Computed values

With DFT (r2SCAN), we obtain for BiMnS5Sr2 (space group #36) a Néel transition temperature of 81 K, a mean-field ordering temperature of 206 K, a Θ_CW of -52 K, a spin wave (SW) bandwidth W_SW of 34 meV and a largest spin-wave velocity of 13 km/s.